## HfZr2MoO8 (space group P-4m2)
DFT-PBE results
volume of the unit cell (12 atoms): 131.9 Å³

## WCaO4 (space group I4_1/a, No. 88)
r2SCANh results
volume of the unit cell (Z = 4): 312.6 Å³
volume per atom: 13.03 Å³

## Ni3Si5Bi (space group P3m1, No. 156)
DFT (LDA) results
volume of the unit cell (9 atoms): 132.3 Å³

## VTeS (space group R3m)
r2SCAN+rVV10 results
volume of the unit cell (hexagonal axes, 9 atoms): 191.3 Å³

## Al23Ta4 (space group P6_3/mmc, No. 194)
SevenNet-0 (machine-learned potential) results
volume of the unit cell (Z = 2): 932.8 Å³
volume per atom: 17.27 Å³

## Ti2ZrNbSi8 (space group Amm2, No. 38)
DFT-r2SCAN results
volume of the unit cell: 359.3 Å³
number of formula units Z: 2
volume per atom: 14.97 Å³

## PdSeO4 (space group C2/c, No. 15)
DFT-PBEsol results
volume of the unit cell (Z = 4): 379.4 Å³

## Sr2KSbTe4 (space group C2/m, No. 12)
r2SCAN+rVV10 results
volume of the unit cell (Z = 2): 571.5 Å³

## SnGe8S12 (space group P312)
DFT-r2SCAN results
volume of the unit cell: 567.2 Å³
number of formula units Z: 1

## GaLaTeSe (space group Pmc2_1, No. 26)
DFT (LDA) results
volume of the unit cell (Z = 2): 201.6 Å³
volume per atom: 25.20 Å³

## CdZn5SSe5 (space group Cm)
DFT-r2SCAN results
volume of the unit cell (24 atoms): 555.1 Å³

## zinc-blende InSb (space group F-43m)
optB88-vdW results
volume of the unit cell: 289.6 Å³
number of atoms in the cell: 8
volume per atom: 36.20 Å³

## Ti5K2Te8 (space group P2/m, No. 10)
DFT-r2SCAN results
volume of the unit cell: 427.7 Å³
number of atoms in the cell: 15

## M-type TaLuO4
DFT-r2SCAN results
volume of the unit cell (Z = 4): 283.9 Å³

## Ti7LaBaRb31O32 (space group P1, No. 1)
r2SCANh results
volume of the unit cell: 1564 Å³
number of atoms in the cell: 72

## GaZnCd2Si2As5S (space group P1, No. 1)
HSEsol results
volume of the unit cell (Z = 1): 270.6 Å³
volume per atom: 22.55 Å³

## Pb7Si2C3 (space group P3m1, No. 156)
PET-OMAD-S (machine-learned potential) results
volume of the unit cell (Z = 1): 271.1 Å³
volume per atom: 22.59 Å³

## Cs3CoFeO5 (space group R3m)
r2SCAN+rVV10 results
volume of the unit cell (hexagonal axes): 605.7 Å³
number of atoms in the cell: 30

## HfTi3 (space group P63/mmc)
DFT-r2SCAN results
volume of the unit cell: 148.7 Å³
number of atoms in the cell: 8

## P3O4Br (space group P4/mmm)
PBEsol+D3 results
volume of the unit cell (Z = 1): 95.70 Å³

## BiSF (space group P3m1, No. 156)
rev-vdW-DF2 results
volume of the unit cell: 62.17 Å³
number of atoms in the cell: 3

## WCaS4 (space group I4_1/a, No. 88)
DFT-r2SCAN results
volume of the unit cell (24 atoms): 585.8 Å³

## Cu2AgPSe3S (space group Pmn2_1, No. 31)
DFT-r2SCAN results
volume of the unit cell: 334.4 Å³
number of atoms in the cell: 16

## AlCuMn6 (space group P4/mmm, No. 123)
MACE-MPA-0 (machine-learned potential) results
volume of the unit cell: 99.71 Å³
number of formula units Z: 1
volume per atom: 12.46 Å³